Simulation summary

## NaLiMgCoF6 (R3)
hybrid DFT (HSE06) results
conventional cell volume (hexagonal axes, 30 atoms): 335.3 Å³
volume per atom: 11.18 Å³

## intermetallic CuAl$_3$ (P4/mmm, tetragonal)
EAM (force field) results
conventional cell volume (Z = 1): 62.20 Å³
volume per atom: 15.55 Å³

## intermetallic TiCo (Pm$\bar{3}$m, cubic)
DFT-LDA results
remark: not the ground state; doubtful
conventional cell volume: 24.48 Å³
number of formula units Z: 1

## BiPb2TaO6 (Fm-3m)
DFT (PBE) results
conventional cell volume: 635.8 Å³
number of atoms in the cell: 40
volume per atom: 15.90 Å³

## Mn4SSe3 (Amm2)
PET-OMat-S (machine-learned potential) results
remark: not the ground state
conventional cell volume: 402.7 Å³
number of formula units Z: 2

## Li$_4$ZrS$_4$ (lithium zirconium sulfide) (I$\bar{4}$2m, tetragonal)
HSE12s results
conventional cell volume (18 atoms): 395.1 Å³

## Li$_2$NiMn$_2$AlO$_8$ (P2$_1$2$_1$2$_1$, orthorhombic)
r2SCAN+U results
conventional cell volume: 527.0 Å³
number of atoms in the cell: 56
volume per atom: 9.410 Å³

## wurtzite gallium(III) arsenide
DFT (PBEsol) results
conventional cell volume (4 atoms): 90.55 Å³

## SrTiO$_3$ (STO) (R$\bar{3}$, rhombohedral)
r2SCAN+D3(BJ)-ATM results
conventional cell volume (hexagonal axes, 30 atoms): 393.5 Å³

## ordered Mg$_{0.5}$Zn$_{0.5}$O (I$\bar{4}$2d, tetragonal)
r2SCAN+D3(BJ)-ATM results
conventional cell volume (16 atoms): 187.4 Å³

## intermetallic IrCo$_6$ (R$\bar{3}$, rhombohedral)
SevenNet-l3i5 (machine-learned potential) results
conventional cell volume (hexagonal axes, 21 atoms): 236.8 Å³
volume per atom: 11.28 Å³

## H$_5$O$_2$F (P2$_1$2$_1$2, orthorhombic)
r2SCAN+rVV10 results
conventional cell volume: 115.7 Å³
number of formula units Z: 2